{"compound": "Cr5NbV4", "space_group": "P4/mmm", "method": "r2SCAN meta-GGA", "net magnetic moment [μB/atom]": 0.0}
{"compound": "BaSrPb", "space_group": "F-43m", "method": "DFT-LDA", "bulk modulus [GPa]": 25}
{"compound": "Y3Ru2Ge", "space_group": "P4/mmm", "method": "r2SCAN meta-GGA", "nearest neighbours (Y–Ru) [Å]": 2.93, "nearest neighbours (Y–Ge) [Å]": 3.05}
{"compound": "Mg2N3Ta", "space_group": "C2/m", "system": "Mg self-interstitial (Mg(i))", "method": "HSE06 hybrid DFT", "remark": "further charges may be stable", "transition level above valence band (+2/+1) [eV]": 2.13, "transition level below conduction band (+2/+1) [eV]": 0.00, "transition level above valence band (+1/0) [eV]": 2.13, "transition level below conduction band (+1/0) [eV]": 0.00}
{"compound": "CGeSi6", "space_group": "P-42m", "method": "DFT (PBEsol)", "volume [Å³/atom]": 17}
{"compound": "As2MgSi", "space_group": "P-4m2", "method": "r2SCAN meta-GGA", "formation energy [eV/atom]": -0.3}
{"compound": "Ta2NbO7F", "space_group": "Cmmm", "method": "r2SCAN meta-GGA", "shear modulus [GPa]": 124, "Young's modulus [GPa]": 320, "Poisson ratio": 0.29, "density [g/cm³]": 7.33, "hydrostatic bulk modulus [GPa]": 248, "universal anisotropy index": 1.7}
{"compound": "Sr3Al2Si2", "space_group": "Immm", "method": "r²SCAN + spin-orbit coupling", "remark": "The undoped crystal's own electrons and holes change the coefficient by 10 μV/K or more up to 10²¹ per cm³ at 300 K, up to 10²¹ at 600 K and up to 10²¹ at 900 K, and the second set's often at heavier doping and lower temperature too. Those values, of which some even have their sign reversed, hang on the overlap, and on giving electrons and holes the same relaxation time. r2SCAN can close a real gap. HSE06 gives these bands no gap", "undoped Seebeck coefficient (c, 300 K) [μV/K]": -11, "undoped Seebeck coefficient (c, 600 K) [μV/K]": -26, "undoped Seebeck coefficient (c, 900 K) [μV/K]": -43}
{"compound": "Ba2CuRh", "space_group": "P63/mmc", "method": "r²SCAN+rVV10", "elastic constant (C11) [GPa]": 59.1, "elastic constant (C12) [GPa]": 30.9, "elastic constant (C13) [GPa]": 5.5, "elastic constant (C33) [GPa]": 28.9, "elastic constant (C44) [GPa]": 0.9}
{"compound": "FeNi4", "space_group": "I4/m", "method": "r2SCAN meta-GGA", "shear modulus [GPa]": 94, "Young's modulus [GPa]": 246}
{"compound": "BaCaGa4O8", "space_group": "Imm2", "method": "HSE06, on the structure from r²SCAN", "electronic permittivity in HSE06": 3.17}
{"compound": "Sr8P5F", "space_group": "I-4", "method": "r²SCAN+rVV10 shifted to the HSE06 gap", "refractive index at 589 nm (across c)": 2.98, "refractive index at 589 nm (along c)": 3.29}
{"compound": "C10H10I4N2Pt", "space_group": "C2/m", "method": "rVV10", "mean distance from the I site to its 5 nearest neighbours [Å]": 3.022}
{"compound": "RuSiSr", "space_group": "P4/nmm", "method": "DFT (PBEsol)", "computed band gap [eV]": 0.0}
{"compound": "GaLa3N", "space_group": "Pm-3m", "method": "r²SCAN+rVV10", "electrons per atom (filled shells, Ga 4p)": 2.3, "band centre from the Fermi level (filled shells, Ga 4p) [eV]": -1.08, "electrons per atom (filled shells, N 2p)": 3.9, "band centre from the Fermi level (filled shells, N 2p) [eV]": -3.07}
{"compound": "Br4La4O3", "space_group": "Pmm2", "method": "r2SCAN meta-GGA", "energy above hull [meV/atom]": 4, "cohesive energy [eV/atom]": 5.67, "density [g/cm³]": 5.94}
{"compound": "I", "space_group": "I4/mmm", "method": "r²SCAN+D3(BJ)", "remark": "doubtful", "mean Fermi velocity [10⁵ m/s]": 12.82}
{"compound": "O7SeTeZn2", "space_group": "P21", "method": "r2SCAN meta-GGA", "hole mass (at 4° from [101]) [m_e]": 6.3, "hole mass (along b) [m_e]": 9.0, "hole mass (at 23° from [10−1]) [m_e]": 15}
{"compound": "BGa3P4", "space_group": "R3m", "system": "+2% uniaxial strain along [0001]", "method": "evGW@r²SCAN", "computed smallest direct gap [eV]": 1.852}
{"compound": "Ca5In2P6", "space_group": "Pbam", "method": "r²SCAN shifted to the HSE06 gap", "computed onset above band gap [eV]": 0.65, "onset of direct absorption at 10 per μm [eV]": 2.53, "direct absorption at 589 nm [per μm]": 4.8, "efficiency of an ideal solar cell 0.5 μm thick by direct absorption [%]": 19.3}
{"compound": "N3Ti2Zr4", "space_group": "Cm", "system": "on the lattice of Ti2Nb4N3", "method": "HSE06 hybrid DFT", "computed band gap [eV]": 0.0}
{"compound": "anti-K2NiF4-type OSb2Sr4", "method": "HSE06 hybrid DFT", "computed least direct gap [eV]": 1.71}
{"compound": "Cd4Se5Sn", "space_group": "I4/mmm", "method": "DFT-LDA", "density of states within about 0.2 eV of the Fermi level [states/eV per atom]": 0.199}
{"compound": "Ga2LaO6Y", "space_group": "Pmc21", "method": "r2SCAN meta-GGA", "strongest infrared line [cm-1]": 286, "strongest infrared line's intensity [km/mol]": 1430, "total infrared intensity [km/mol]": 8519, "highest polar longitudinal frequency [cm-1]": 680}
{"compound": "C4SiV6", "space_group": "Cmcm", "method": "r2SCAN meta-GGA", "shear modulus [GPa]": 153, "Young's modulus [GPa]": 382, "Poisson ratio": 0.25, "density [g/cm³]": 5.67, "hydrostatic bulk modulus [GPa]": 253, "universal anisotropy index": 0.23}
{"compound": "Al2O6Sr3", "space_group": "I4/mmm", "method": "r2SCAN meta-GGA", "volume [Å³/atom]": 13}
{"compound": "Bi2SrY", "space_group": "R-3m", "method": "r²SCAN+rVV10", "field gradient Vzz (Bi) [×10²¹ V/m²]": -7.05, "field gradient's asymmetry (Bi)": 0.00, "quadrupole coupling size (Bi) [MHz]": 72.0, "highest NQR line (Bi) [MHz]": 12.0}
{"compound": "Fe9Rh7", "space_group": "Pm-3m", "method": "r2SCAN meta-GGA", "permittivity at 633 nm (ε1)": 8.3, "permittivity at 633 nm (ε2)": 26}
{"compound": "BaCr2O8Zn", "space_group": "R-3", "system": "at 300 K", "method": "r2SCAN meta-GGA", "lattice thermal conductivity within one 100 nm grain (a) [W/(m K)]": 1.8, "lattice thermal conductivity within one 100 nm grain (b) [W/(m K)]": 1.8, "lattice thermal conductivity within one 100 nm grain (c) [W/(m K)]": 1.2}
{"compound": "1L-α-In2Se3 (octahedral In down)/Au(100) interface", "method": "r²SCAN+rVV10 with HSE06 band edges", "remark": "this method failed a lab check: a barrier's change between two contacts, against spectra", "electron barrier [eV]": -0.437, "hole barrier [eV]": 1.97}
{"compound": "monoclinic ZrO2", "space_group": "P21/c", "system": "Mg on Zr's site next to Si on Zr's site", "method": "HSE06 hybrid DFT", "remark": "the host may rearrange around Mg_Zr–Si_Zr(+1); a lower state of Mg_Zr–Si_Zr(+1) may be missing; the host may rearrange around Mg_Zr–Si_Zr(0)", "transition level above valence band (+1/0) [eV]": 0.76, "transition level below conduction band (+1/0) [eV]": 4.44}